Simulation summary

With r2SCAN, we obtain for Ba2SrV2O8 in R-3m a volume of the conventional unit cell (hexagonal axes, 39 atoms) of 601.0 Å³.